Crystal; Symmetry; Theory; Remark; Result
SrPtGe3; #42; r2SCAN+SOC; -; near-Fermi-level density of states (DOS, window half-width ≈ 0.4 eV) 0.304 states/eV per atom
UFe2Ge2; #139; r2SCAN+SOC; doubtful; "near-Fermi-level density of states (DOS, window half-width ≈ 0.4 eV) 0.883 states/eV per atom; maximum local spin moment 2.275 μB; maximum absolute m_orb over all atomic sites 1.129 μB"